Computed values

| Crystal | Space group | Functional | Minimum optical phonon frequency ω_min at the Γ point (imaginary modes negative) [cm-1] |
|---|---|---|---|
| ordered Hg0.5Zn0.5S | P3m1, #156 | DFT-r2SCAN | 18.54 |